Within PBEsol+DMFT, TiZr₂Si₂ (P4/mbm, no. 127) is found to have a coefficient of the T-linear term in the electronic heat capacity of 14.505 mJ/(mol K²).
RuOs₃P₂O₁₀ (C2/m, no. 12) was studied in PBEsol+DMFT (remark: doubtful: the k-mesh, or the interpolation on it, may be too coarse), where its coefficient of the T-linear term in the electronic heat capacity equals 3.74 mJ/(mol K²).
Sc₂HfRu₂ (P3̄m1, no. 164) was studied in PBEsol+DMFT, where its coefficient of the T-linear term in the electronic heat capacity equals 7.075 mJ/(mol K²).
Experiment gives VSi2 (P6422) a Sommerfeld coefficient of 6.06 mJ/(mol K²) (low-temperature specific heat). C40 VSi₂ (P6₄22, no. 181) was studied in PBEsol+DMFT, where its coefficient of the T-linear term in the electronic heat capacity equals 6.924 mJ/(mol K²).